Sn2GeSi (Pm); r2SCAN meta-GGA; unit cell volume 446.9 Å³; number of formula units Z 4
Sc<sub>2</sub>In<sub>3</sub>N<sub>5</sub> (R3m); HSE06 hybrid DFT; unit cell volume (hexagonal axes) 450.2 Å³; number of formula units Z 3
CoNiGe<sub>2</sub> (Pmc2<sub>1</sub>); r2SCAN meta-GGA; unit cell volume (8 atoms) 104.8 Å³; volume per atom 13.10 Å³
Ti<sub>3</sub>Cu<sub>5</sub>Al<sub>2</sub> (P4/mmm); r2SCAN meta-GGA; unit cell volume (10 atoms) 136.6 Å³
Li<sub>2</sub>BaSrSb<sub>2</sub> (Pmn2<sub>1</sub>); r²SCAN+rVV10; unit cell volume (12 atoms) 346.7 Å³; volume per atom 28.89 Å³
cesium silver indium chloride double perovskite (Fm-3m); DFT (PBEsol); unit cell volume 1120 Å³; number of formula units Z 4
SrCaPdGa (Amm2); PET-OMat-S (machine-learned potential); unit cell volume (Z = 2) 225.7 Å³
Ca(OH)I (Pnma); r²SCAN+rVV10; unit cell volume 328.0 Å³; number of atoms in the cell 16
YSbS4 (P2/m); r²SCAN+D3(BJ); unit cell volume (6 atoms) 146.2 Å³; volume per atom 24.37 Å³
CsBi<sub>4</sub>Te<sub>6</sub> (cesium bismuth telluride) (C2/m); r²SCAN+D3; unit cell volume (Z = 8) 3268 Å³; volume per atom 37.14 Å³
Pd<sub>2</sub>Hg<sub>2</sub>Al (I4/mmm); r2SCAN meta-GGA; unit cell volume (Z = 2) 173.6 Å³
Zn<sub>2</sub>Cd<sub>3</sub>S<sub>3</sub>Se<sub>2</sub> (R3m); DFT (PBEsol); unit cell volume (hexagonal axes) 713.3 Å³; number of atoms in the cell 30; volume per atom 23.78 Å³